DFT results

Task: estimate the DFT-r2SCAN result for Ca in an interstitial position (Ca(i)) in glassy O66.67Ti33.33 (at the VBM, averaged over sites, with fcc calcium as the elemental reference) (remark: the same calculation in HSE06 failed its lab check; a learned potential made the glass).
Answer: defect formation enthalpy in charge state +2 -9.12 eV, defect formation enthalpy in charge state +1 -6.35 eV and defect formation enthalpy in charge state 0 -3.41 eV